{"compound": "intermetallic CrCuAl2", "space_group": "P4/mmm, tetragonal", "method": "r²SCAN", "zz component of the Cr electric-field-gradient tensor in its principal axis system [×10²¹ V/m²]": 4.83, "quadrupole asymmetry parameter for chromium": 0.00, "modulus of the chromium nuclear quadrupole coupling e²Qq/h [MHz]": 17.5, "highest zero-field quadrupole resonance frequency of the Cr nuclei [MHz]": 8.76, "zz component of the Cu electric-field-gradient tensor in its principal axis system [×10²¹ V/m²]": 0.48, "quadrupole asymmetry parameter for copper": 0.00}
{"compound": "MgZr3PdPt2In2", "space_group": "Amm2, orthorhombic", "method": "r²SCAN", "zz component of the Mg electric-field-gradient tensor in its principal axis system [×10²¹ V/m²]": -0.20, "quadrupole asymmetry parameter for magnesium": 0.13, "modulus of the magnesium nuclear quadrupole coupling e²Qq/h [MHz]": 0.961, "highest zero-field quadrupole resonance frequency of the Mg nuclei [MHz]": 0.287, "zz component of the Pd electric-field-gradient tensor in its principal axis system [×10²¹ V/m²]": 6.54}
{"compound": "barium indium iodide (Ba5InI4)", "space_group": "I4/m, tetragonal", "method": "r2SCAN+rVV10", "zz component of the In electric-field-gradient tensor in its principal axis system [×10²¹ V/m²]": 4.54, "quadrupole asymmetry parameter for indium": 0.00, "modulus of the indium nuclear quadrupole coupling e²Qq/h [MHz]": 84.7, "highest zero-field quadrupole resonance frequency of the In nuclei [MHz]": 14.1, "zz component of the I electric-field-gradient tensor in its principal axis system [×10²¹ V/m²]": -2.81, "quadrupole asymmetry parameter for iodine": 0.85}
{"compound": "intermetallic YAuGa3", "space_group": "I4mm, tetragonal", "method": "r²SCAN", "zz component of the Y electric-field-gradient tensor in its principal axis system [×10²¹ V/m²]": 5.19, "quadrupole asymmetry parameter for yttrium": 0.00}
{"compound": "C20H28CuNa2O26", "space_group": "C2/m", "method": "r2SCAN+rVV10", "zz component of the Na electric-field-gradient tensor in its principal axis system [×10²¹ V/m²]": 0.82, "quadrupole asymmetry parameter for sodium": 0.40, "modulus of the sodium nuclear quadrupole coupling e²Qq/h [MHz]": 2.07, "highest zero-field quadrupole resonance frequency of the Na nuclei [MHz]": 1.06, "zz component of the Cu electric-field-gradient tensor in its principal axis system [×10²¹ V/m²]": -23.6, "quadrupole asymmetry parameter for copper": 0.34}
{"compound": "Sc7As3", "space_group": "P63mc", "method": "r²SCAN", "zz component of the As electric-field-gradient tensor in its principal axis system [×10²¹ V/m²]": -7.16, "quadrupole asymmetry parameter for arsenic": 0.61, "modulus of the arsenic nuclear quadrupole coupling e²Qq/h [MHz]": 53.9, "highest zero-field quadrupole resonance frequency of the As nuclei [MHz]": 28.6}
{"compound": "TaOSe", "space_group": "P21/c, monoclinic", "method": "r2SCAN+rVV10", "zz component of the Ta electric-field-gradient tensor in its principal axis system [×10²¹ V/m²]": -13.5, "quadrupole asymmetry parameter for tantalum": 0.85, "modulus of the tantalum nuclear quadrupole coupling e²Qq/h [MHz]": 1038, "highest zero-field quadrupole resonance frequency of the Ta nuclei [MHz]": 205, "zz component of the O electric-field-gradient tensor in its principal axis system [×10²¹ V/m²]": 2.64, "quadrupole asymmetry parameter for oxygen": 0.42}
{"compound": "Y4Bi2AsS", "space_group": "P2/m", "method": "r2SCAN+rVV10", "zz component of the As electric-field-gradient tensor in its principal axis system [×10²¹ V/m²]": -2.15, "quadrupole asymmetry parameter for arsenic": 0.81, "modulus of the arsenic nuclear quadrupole coupling e²Qq/h [MHz]": 16.2, "highest zero-field quadrupole resonance frequency of the As nuclei [MHz]": 8.93, "zz component of the S electric-field-gradient tensor in its principal axis system [×10²¹ V/m²]": -1.40, "quadrupole asymmetry parameter for sulfur": 0.78}